Calculations on hexagonal ZnAl5 (space group P-6m2, #187) with HSE yield a cell volume of 97.87 Å³ and a number of atoms in the cell of 6. With r2SCAN+rVV10, we obtain for orthorhombic CoO2H (space group Pna2_1, #33) a cell volume of 108.0 Å³, a number of atoms in the cell of 16 and a volume per atom of 6.750 Å³. Calculations on hexagonal HgAuSc4C2 (space group P-6m2, #187) with MS-B86bl yield a cell volume (Z = 1) of 140.9 Å³ and a volume per atom of 17.61 Å³. Calculations on rhombohedral ordered Sn0.5Ge0.4Si0.1 (space group R3m, #160) with GGA-PBE yield a cell volume (hexagonal axes, 30 atoms) of 894.2 Å³. Calculations on rhombohedral Pb2AgNaI6 (space group R3, #146) with r2SCAN+rVV10 yield a cell volume (hexagonal axes) of 1158 Å³ and a number of atoms in the cell of 30. With HSE, we obtain for trigonal In7Sb2 (space group P-31m, #162) a cell volume (Z = 1) of 243.2 Å³ and a volume per atom of 27.02 Å³. Calculations on hexagonal ZrSc3B8 (space group P6/mmm, #191) with r²SCAN yield a cell volume (12 atoms) of 121.3 Å³. Calculations on rhombohedral PtNi3 (space group R-3m, #166) with MACE-MPA-0 (machine-learned potential) yield a cell volume (hexagonal axes, 12 atoms) of 149.4 Å³. With HSE06+D3, we obtain for hexagonal Sc5Si3 (space group P6_3/mcm, #193) a cell volume (16 atoms) of 297.0 Å³ and a volume per atom of 18.56 Å³. With r2SCAN+D3(BJ), we obtain for C7H7IN2O (space group P-1) a cell volume of 413.0 Å³ and a number of formula units Z of 2. Calculations on trigonal Zn5Sb4O15 (space group P3c1, #158) with r²SCAN yield a cell volume of 522.7 Å³ and a number of formula units Z of 2. Calculations on PtSeS (space group R3m) with vdW-DF-cx yield a cell volume (hexagonal axes) of 188.0 Å³, a number of atoms in the cell of 9 and a volume per atom of 20.89 Å³. Calculations on monoclinic CrCuF6 (space group P2_1/c, #14) with r2SCAN+U yield a cell volume (Z = 2) of 179.8 Å³. Calculations on CuZn2GaS4 (space group I-4) with HSE yield a cell volume (Z = 2) of 311.1 Å³ and a volume per atom of 19.44 Å³. Calculations on NbPt (space group Pm-3m) with GGA-PBEsol yield a cell volume of 33.09 Å³, a number of formula units Z of 1 and a volume per atom of 16.54 Å³. With HISS, we obtain for monoclinic GaAlCu4S6 (space group Cm, #8) a cell volume of 438.4 Å³ and a number of formula units Z of 2. With r²SCAN, we obtain for monoclinic Cs6K6Ge8Ta6Si4O45 (space group C2, #5) a cell volume of 2492 Å³ and a number of atoms in the cell of 150. Calculations on Sr16MgZn7P16 (space group P1) with HSEsol yield a cell volume of 990.8 Å³ and a number of formula units Z of 1. Calculations on hexagonal NbTa2N3 (space group P-62m, #189) with PET-OMat-S (machine-learned potential) yield a cell volume of 139.7 Å³ and a number of formula units Z of 2. With SevenNet-l3i5 (machine-learned potential), we obtain for TaNi2B2 (space group I4/mmm) a cell volume (10 atoms) of 97.92 Å³. Calculations on orthorhombic InHgYMg (space group Imm2, #44) with r²SCAN yield a cell volume of 189.1 Å³ and a number of formula units Z of 2. With OFR2, we obtain for cubic MoKCs2Br6 (space group Fm-3m, #225) a cell volume (40 atoms) of 1416 Å³. Calculations on rhombohedral LiNCO (space group R-3, #148) with r²SCAN yield a cell volume (hexagonal axes, Z = 18) of 946.0 Å³. Calculations on BaInNb2O6 (space group Fm-3m) with r²SCAN yield a cell volume of 539.6 Å³ and a number of atoms in the cell of 40.